Calculated properties

compound	space group	functional	spin polarisation at Fermi level [%]
CuMn7(PO4)12	P1	r2SCAN+U	98
La$_{4}$O	Pm$\bar{3}$m	r2SCAN+rVV10	7